Q: What does DFT-r2SCAN give for ZrN (P63/mmc)?
A: The strain ε of the best symmetry-retaining coincidence lattice with ZnO(0001) is 0.60 %, the minimum matching area on ZnO(0001) within 2% lattice mismatch is 9.00 Å², the ε_misfit for the best simple lattice match to ZnO(0001) without symmetry breaking is 0.60 % and the ε_misfit on ZnO(0001) (best simple lattice match) is 0.60 %.